Within r2SCAN+rVV10, Sr2SiS4 (P21) is found to have a magnetic moment of 0.00 μB per formula unit.

Within r2SCAN, Rh6FeIr (P-3m1) (remark: another spin order may be lower) is found to have a net moment of 5.16 μB per formula unit.

Pr12Ni6Ga (Im-3) was studied in r2SCAN (remark: 4f moments left out), where its magnetic moment per formula unit equals 0.00 μB.

Within r2SCAN+U, MnVP2O7 (C2) is found to have a net moment per formula unit of 2.00 μB.

CrPd3Au (C2/c) was studied in r2SCAN (remark: not the ground state), where its total magnetic moment per formula unit equals 3.80 μB.

D022 VNi3 (I4/mmm) was studied in PBE+D3, where its magnetic moment equals 0.00 μB/formula unit.

CsNiRhBr6 (P312) was studied in r2SCAN+U+rVV10, where its net moment equals 2.00 μB/formula unit.

Pt3B2 (R-3c) was studied in r2SCAN, where its total magnetic moment equals 0.00 μB/formula unit.

NiNb8PTe8 (P21212) was studied in r2SCAN+rVV10, where its net moment equals 0.00 μB per formula unit.

LaBi2Te3I3 (P31m) was studied in HSE06+D3, where its total magnetic moment per formula unit equals 0.00 μB.

Within r2SCAN, Sr3CdS4 (Pmmm) is found to have a magnetic moment per formula unit of 0.00 μB.

TiBe3O (P3) was studied in r2SCAN (remark: the magnetic order is undecided), where its total spin moment equals 1.17 μB per formula unit.

Within PBE, Co4SnP (P-6m2) (remark: another spin order may be lower) is found to have a magnetic moment per formula unit of 1.4 μB.

CuV3(PO4)4 (Pm) was studied in r2SCAN+U, where its net moment per formula unit equals 4.00 μB.

Mg2TiSnAs4 (I-42m) was studied in HSE06+D3, where its total spin moment equals 0.00 μB/formula unit.

MgTcC2 (R-3m) was studied in revTPSS, where its magnetic moment equals 0.00 μB per formula unit.

RuInO4 (P21/c) was studied in PBEsol (remark: other calculations of this phase find no net moment), where its total spin moment per formula unit equals 0.99 μB.

Within r2SCAN, anti-ThCr2Si2-type Gd2BiO2 is found to have a total spin moment of 0.00 μB per formula unit.

Within r2SCAN, GePH (P213) is found to have a net moment per formula unit of 0.00 μB.

1T-CrTe2 (P-3m1) was studied in revPBE (remark: in its own antiferromagnetic order), where its magnetic moment equals 0.00 μB per formula unit.

Within r2SCAN, Co2NbGa (F-43m) is found to have a net magnetic moment per formula unit of 0.00 μB.

Within r2SCAN+rVV10, ZnSn2O3 (Imm2) is found to have a magnetic moment per formula unit of 0.00 μB.

Within r2SCAN, Zr3RuSi3 (Pnma) is found to have a magnetic moment per formula unit of 0.00 μB.

Ru2Ir2Co (R3m) was studied in PBEsol (remark: another spin order may be lower), where its magnetic moment equals 1.32 μB per formula unit.